| formula | symmetry | method | result |
|---|---|---|---|
| MoRu2Ni | P-6m2 | hybrid DFT (HSE06) | conventional cell volume 52.97 Å³; number of atoms in the cell 4 |
| As2TeSeBr2 | P1 | rVV10 | conventional cell volume (12 atoms) 348.4 Å³ |
| NaSbO2(OH)2 | P21/c | r2SCAN+rVV10 | conventional cell volume 156.2 Å³; number of formula units Z 2; volume per atom 9.760 Å³ |
| Ti7TaC4 | R3m | hybrid DFT (HSE06) | conventional cell volume (hexagonal axes) 477.3 Å³; number of formula units Z 3 |
| Sb2SiS5 | P21 | r2SCAN+rVV10 | conventional cell volume (Z = 2) 419.2 Å³; volume per atom 26.20 Å³ |
| W6B | Amm2 | DFT (r2SCAN) | conventional cell volume 205.2 Å³; number of atoms in the cell 14; volume per atom 14.66 Å³ |
| ZnIn2S4 | Aem2 | DFT (r2SCAN) | conventional cell volume 676.2 Å³; number of formula units Z 4 |
| K3F2Cl | Immm | DFT (r2SCAN) | conventional cell volume 285.5 Å³; number of atoms in the cell 12 |
| TiRuIrPt | Pmmm | BEEF-vdW | conventional cell volume (Z = 1) 59.00 Å³ |
| Mg2HgI4 | R-3m | optB86b-vdW | conventional cell volume (hexagonal axes, Z = 3) 738.3 Å³; volume per atom 35.16 Å³ |
| Ba3SrTa2O9 | P-3m1 | DFT-PBEsol | conventional cell volume (15 atoms) 230.4 Å³; volume per atom 15.36 Å³ |
| NaYb(CO3)2 | R-3 | DFT (r2SCAN) | conventional cell volume (hexagonal axes, 30 atoms) 353.7 Å³ |
| La2AsBi | P4/mmm | MS1 | conventional cell volume 131.8 Å³; number of atoms in the cell 4 |
| La4IrRh3Au2 | Cm | r2SCAN-L | conventional cell volume (Z = 2) 471.8 Å³; volume per atom 23.59 Å³ |
| TeSeO | P1 | r2SCAN+rVV10 | conventional cell volume (72 atoms) 1673 Å³ |
| Pt3Ag | Cmmm | hybrid DFT (HSE06) | conventional cell volume 124.1 Å³; number of formula units Z 2 |
| Li2GeSe3 | Imm2 | PET-MAD-S 1.6+D3(BJ) (machine-learned potential) | conventional cell volume 276.3 Å³; number of formula units Z 2 |
| Na2SrOsO6 | Fm-3m | DFT-PBEsol | conventional cell volume 610.6 Å³; number of atoms in the cell 40 |
| Au4Al3 | I4/mmm | DFT (r2SCAN) | conventional cell volume 230.6 Å³; number of formula units Z 2 |
| AgHg4O4Cl | C2/c | r2SCAN+rVV10 | conventional cell volume 692.8 Å³; number of atoms in the cell 40; volume per atom 17.32 Å³ |
| Hf2Mn | Fd-3m | DFT (r2SCAN) | conventional cell volume (96 atoms) 1838 Å³ |
| Ag3SbSe3Te | R3m | hybrid DFT (HSE06) | conventional cell volume (hexagonal axes, Z = 3) 913.4 Å³ |
| SnReS3Se | C2/m | r2SCAN+D3(BJ) | conventional cell volume (Z = 4) 501.7 Å³ |
| AlAsO4 | I41/amd | DFT (r2SCAN) | conventional cell volume (24 atoms) 235.4 Å³ |